{"formula": "rhombohedral Na2MoBr6", "sg": "R-3", "case": "uniaxially strained by -1.5% along [11-20]", "xc": "PBEsol+DMFT", "electronic heat capacity coefficient γ [mJ/(mol K²)]": 110.97}
{"formula": "monoclinic Rb2MgUTe4", "sg": "P2/m", "xc": "r2SCAN+rVV10", "energy above hull [meV/atom]": 27, "cohesive energy [eV/atom]": 3.59, "states at Fermi level [per eV per atom]": 0.28, "unenhanced Sommerfeld coefficient [mJ/(mol K²)]": 5.28, "density [g/cm³]": 5.43, "formation energy with spin-orbit coupling [eV/atom]": -1.150}